According to r2SCAN+rVV10, tetragonal FeIn2Te4 [I-42m, no. 121] has a Weiss temperature of -110 K. According to r2SCAN+U+rVV10, rhombohedral K3Na3VCl8 [R-3m, no. 166] has a Weiss temperature of -0.69 K. At the r2SCAN+U level, Sr2MnNbO6 [I4/m] shows a Weiss temperature of -41 K. According to r2SCAN+U, monoclinic BiCoSnO5 [C2/c, no. 15] has a Weiss temperature of -48 K.